With PBEsol, we obtain for Nb2Co2In (P4/mbm) a formation energy from the elements of -0.17 eV atom⁻¹.
Calculations on Ni2PtCu2Ga2 (C2/m) with r2SCAN yield a Fermi-level DOS projected onto Ni 3d orbitals (per eV per Ni atom) of 0.78, a Fermi-level DOS projected onto Pt 5d orbitals (per eV per Pt atom) of 0.22, a Fermi-level DOS projected onto Cu 3d orbitals (per eV per Cu atom) of 0.13, a Fermi-level DOS projected onto Ga 4s orbitals (per eV per Ga atom) of 0.077 and a Fermi-level DOS projected onto Ga 4p orbitals (per eV per Ga atom) of 0.32.
With r2SCAN, we obtain for Au2HfAl (P63/mmc) a Fermi-level DOS including spin-orbit effects of 0.45 per eV per atom.
Calculations on CaMgSi2 (Pnma) with r2SCAN yield a ρ × λ (worst axis) of 375 ×10⁻¹⁶ Ω m².
Calculations on holes in Pd2Sb (Cmc21) with r2SCAN + spin-orbit coupling (remark: The undoped crystal's own electrons and holes change the coefficient by 10 μV/K or more up to 10²¹ per cm³ at 300 K, up to 10²¹ at 600 K and up to 10²¹ at 900 K, and the second set's often at heavier doping and lower temperature too. Those values, of which some even have their sign reversed, hang on the overlap, and on giving electrons and holes the same relaxation time. HSE06 gives these bands no gap) yield a (PF/τ)_max (300 K) of 0.00082 ×10¹⁰ W/(m K² s), a (PF/τ)_max (600 K) of 0.85 ×10¹⁰ W/(m K² s) and a (PF/τ)_max (900 K) of 3.1 ×10¹⁰ W/(m K² s).
With r2SCAN+D4, we obtain for trigonal RaAlO6I (P312, No. 149) a lowest zone-centre optic mode frequency (negative when imaginary) of 81.38 cm-1, an average ε∞ of 3.117, a mean long-wavelength refractive index of 1.766 and a birefringence n∥ − n⊥ relative to the optic axis of -0.047.
With r2SCAN, we obtain for the iridium 4f core state in orthorhombic IrIn3 (Pnma, No. 62) (reference: iridium, in space group 225) an electron binding energy with the Fermi level taken as zero of 59.91 eV, a XPS binding energy shift of -0.89 eV, an initial-state shift of -1.16 eV and a final-state contribution to the core-level shift of 0.27 eV.
Calculations on Ti5Au2Al (I4/mmm) with r2SCAN yield a ρ × λ (worst axis) of 43.3 ×10⁻¹⁶ Ω m².
Calculations on AlSb/In0.875Ga0.125As0.6875Sb0.3125 on a (001) GaSb substrate with HSE06 + spin-orbit coupling yield a conduction band step from AlSb to In0.875Ga0.125As0.6875Sb0.3125 of -1.279 eV, a valence band step from In0.875Ga0.125As0.6875Sb0.3125 to AlSb of -0.126 eV, a calculated bandgap of AlSb of 1.456 eV and a calculated bandgap of In0.875Ga0.125As0.6875Sb0.3125 of 0.050 eV.
Calculations on monoclinic SrBiF5 (C2/c, No. 15) with PBEsol yield an average ε∞ of 3.019 and a mean long-wavelength refractive index of 1.738.
Calculations on carbon on the oxygen site (CO) in calcite-type InBO3 (R-3c, No. 167) with r2SCAN with HSE06 band edges (remark: further charges may be stable) yield a transition level ε(4+/2+) measured from the VBM of 1.24 eV, a transition level ε(4+/2+) measured down from the CBM of 3.46 eV, a transition level ε(2+/1+) measured from the VBM of 2.07 eV, a transition level ε(2+/1+) measured down from the CBM of 2.63 eV, a transition level ε(1+/0) measured from the VBM of 2.74 eV and a transition level ε(1+/0) measured down from the CBM of 1.96 eV.
With PBEsol, we obtain for orthorhombic CuInNO (Pmc21, No. 26) a formation energy from the elements of -0.22 eV atom⁻¹.
Calculations on monoclinic Sm2OS2 (P21/c, No. 14) with HSE06 (remark: 4f levels left out) yield a calculated Eg (direct) of 3.50 eV.
Calculations on orthorhombic Cs3F5 (Fdd2, No. 43) with r2SCAN yield a mean atoms-in-molecules (AIM) basin volume for Cs of 34.0 Å3 and a mean atoms-in-molecules (AIM) basin volume for F of 16.2 Å3.
Calculations on rhombohedral Bi3In3S8 (R-3m, No. 166) with r2SCAN+rVV10 yield a reflectance (λ = 450 nm) of 31 %, a reflectance (λ = 550 nm) of 27 %, a reflectance (λ = 633 nm) of 27 % and a reflectance (λ = 650 nm) of 27 %.
With r2SCAN, we obtain for orthorhombic Ni3Au2Ga8 (Cmmm, No. 65) a Fermi-level DOS including spin-orbit effects of 0.33 per eV per atom.
With r2SCAN+rVV10, we obtain for a random alloy of CdSnAs1.8P0.2 (I-42d) an average first-neighbour Cd–As interatomic distance of 2.64 Å, an average first-neighbour Cd–P interatomic distance of 2.57 Å, an average first-neighbour Sn–As interatomic distance of 2.61 Å and an average first-neighbour Sn–P interatomic distance of 2.54 Å.
With r2SCAN with HSE06 band edges, we obtain for a crystalline Mo3VN4 gate on ZrO2, interfacial oxygen 4.5 nm⁻² (remark: a learned potential made the glass; doubtful) a hole Schottky barrier of 3.074 eV.
Calculations on triclinic C13H10BrN3O (P-1, No. 2) with r2SCAN+rVV10 yield an electron effective mass of 19.00 m₀.
With r2SCAN, we obtain for Au2ZnIn (Pmmn) a volume per atom of 19.8 Å³ per atom.
Calculations on α-AgGaO2 (R-3m) (+1.6% uniaxial strain along [0001]) with LAK yield an electron effective mass of 0.32 m₀.
With G0W0 from r2SCAN, we obtain for tetragonal BeSiP2 (I-42d, No. 122) an electron Fermi-surface complexity factor from one-shot GW of 3.9, a smallest principal electron effective mass (G₀W₀) of 0.33 m₀, a largest principal electron effective mass (G₀W₀) of 0.38 m₀, an assured Nv*K* for electrons from one-shot GW of 1.3 and an assured electron density-of-states effective mass (G0W0) of 0.42 m₀.
Calculations on conduction electrons in orthorhombic ordered W0.5Mo0.5Te2 (Cmm2, No. 35) with HSE06 + spin-orbit coupling yield a Seebeck coefficient α for a doping density of 1e+18/cm³ at room temperature of -510 μV K⁻¹, a Seebeck coefficient α for a doping density of 1e+19/cm³ at room temperature of -318 μV K⁻¹, a Seebeck coefficient α for a doping density of 1e+20/cm³ at room temperature of -165 μV K⁻¹ and a Seebeck coefficient α for a doping density of 1e+21/cm³ at room temperature of -63 μV K⁻¹.
With r2SCAN+rVV10, we obtain for Mo and O on each other's sites in MoO3-II (P21/m) (charge: 0) (remark: ends as another defect, in which an exchanged atom lies far from the site that it was given) an antisite pair formation energy (nearby sites) of 7.25 eV.